| Compound | Space group | Functional | Result | measured |
|---|---|---|---|---|
| Al3CrH4O8 | Pm | r2SCAN+rVV10 | highest magnetic moment on any atom 2.40 μB; magnetic polarization J 0.00 T; energy by which FM order is favored over the best competing order -3 meV per magnetic atom | - |
| Al3Fe4LaO12 | P1 | r2SCAN+U | highest magnetic moment on any atom 3.96 μB; magnetic polarization J 0.59 T; energy by which FM order is favored over the best competing order -43 meV per magnetic atom | - |
| lithium nickel dioxide | C2/m | r2SCAN+U | highest magnetic moment on any atom 1.42 μB; magnetic polarization J 0.35 T; unsigned degree of spin polarisation at E_F 100 %; energy by which FM order is favored over the best competing order 7 meV per magnetic atom | - |
| CoO4Ru | I4_1md | r2SCAN+U | highest magnetic moment on any atom 1.03 μB; magnetic polarization J 0.06 T; unsigned degree of spin polarisation at E_F 33 %; energy by which FM order is favored over the best competing order -14.8 meV per magnetic atom | - |
| Ni4PtRh3 | P-4m2 | PBE | highest magnetic moment on any atom 0.55 μB; magnetic polarization J 0.32 T; unsigned degree of spin polarisation at E_F 11 %; energy by which FM order is favored over the best competing order 4 meV per magnetic atom | - |
| MoO8V3 | Cmmm | r²SCAN | highest magnetic moment on any atom 1.19 μB; magnetic polarization J 0.48 T; energy by which FM order is favored over the best competing order 87 meV per magnetic atom | - |
| MnTe2Tl | P-3m1 | r²SCAN | highest magnetic moment on any atom 4.18 μB; magnetic polarization J 0.40 T; unsigned degree of spin polarisation at E_F 86 %; energy by which FM order is favored over the best competing order 58.1 meV per magnetic atom | - |
| CrF4 | I41 | r2SCAN+U | highest magnetic moment on any atom 1.55 μB; magnetic polarization J 0.33 T; energy by which FM order is favored over the best competing order 2 meV per magnetic atom | - |
| CuGaF6 | P42nm | r²SCAN | highest magnetic moment on any atom 1.23 μB; magnetic polarization J 0.00 T; energy by which FM order is favored over the best competing order -2 meV per magnetic atom | - |
| CrLaO12Sr3Tc3 | P1 | r²SCAN | highest magnetic moment on any atom 2.27 μB; magnetic polarization J 0.00 T; energy by which FM order is favored over the best competing order -253 meV per magnetic atom | - |
| Rb3Mn2Pd2F12 | Pmm2 | r2SCAN+U | highest magnetic moment on any atom 4.17 μB; magnetic polarization J 0.00 T; energy by which FM order is favored over the best competing order -103.4 meV per magnetic atom | - |
| YCo5 | Cmmm | r²SCAN | highest magnetic moment on any atom 1.89 μB; magnetic polarization J 1.12 T; unsigned degree of spin polarisation at E_F 65 %; energy by which FM order is favored over the best competing order 85 meV per magnetic atom | YCo5 (CaCu5 type, P6/mmm): ordered moment 1.72 μB (for Co, 3g site, neutron diffraction), saturation magnetisation 1.06 T (298 K, spontaneous polarisation Js) |
| MoSCl3 | C2/c | r2SCAN+U+rVV10 | highest magnetic moment on any atom 1.39 μB; magnetic polarization J 0.00 T; energy by which FM order is favored over the best competing order -186 meV per magnetic atom | - |
| AcO6RbV2 | P4/mmm | r2SCAN+U | highest magnetic moment on any atom 0.70 μB; magnetic polarization J 0.00 T; energy by which FM order is favored over the best competing order -22.2 meV per magnetic atom | - |
| potassium tetrachloromanganate(II) | Cmce | r2SCAN+U+rVV10 | highest magnetic moment on any atom 4.45 μB; magnetic polarization J 0.00 T; energy by which FM order is favored over the best competing order -32 meV per magnetic atom | - |
| CoF4 | I-43m | r2SCAN+U | highest magnetic moment on any atom 3.18 μB; magnetic polarization J 0.74 T; energy by which FM order is favored over the best competing order 7 meV per magnetic atom | - |